Computed values

Cu0.375Ag0.625GaS2 in #122, chemically disordered alloy
functional: DFT (r2SCAN)
formation energy: -0.65 eV/atom

YTa3O9 (yttrium tantalum oxide) in #62
functional: DFT (r2SCAN)
r2SCAN gap without the coupling: 3.27 eV

Ti3GeO8 in #21, N_O, 4g (0, 0.2, 0)
functional: r²SCAN with HSE06 band edges
remark: further charges may be stable
emission width at 300 K (electron capture at charge 0): 0.68 eV

Tl5PSe4Br2 in #38
functional: r²SCAN+rVV10
electrons per atom (filled shells, Tl 6s): 1.9
band centre from the valence band top (filled shells, Tl 6s): -4.51 eV
electrons per atom (filled shells, Tl 6p): 1.0
electrons per atom (filled shells, P 3p): 3.0
electrons per atom (filled shells, Se 4p): 4.4
band centre from the valence band top (filled shells, Se 4p): -2.31 eV

Mg2NiF6 (magnesium nickel fluoride) in #136, (110) slab
functional: DFT (r2SCAN)
adsorption energy of CO by the try's functional: -0.87 eV
length of the adsorbed CO's bond: 1.121 Å

zircon (ZrSiO4), (F_O–N_O) defect complex
functional: DFT (r2SCAN)
lowest energy found relative to the nearest pair (charge 0, 4.93 Å apart): 0.33 eV

NiNb3S6 (nickel niobium sulfide) in #182, (10-11) slab, half a layer of Nb termination above S, S, Nb, S, S, Nb, S, S, Nb, S and Ni
functional: DFT (r2SCAN)
work function: 4.70 eV

beryllium diphosphide in #92, conduction-band electrons
functional: r²SCAN with spin–orbit coupling
highest power factor over relaxation time (300 K): 8.1 ×10¹⁰ W/(m K² s)
highest power factor over relaxation time (600 K): 17 ×10¹⁰ W/(m K² s)
highest power factor over relaxation time (900 K): 28 ×10¹⁰ W/(m K² s)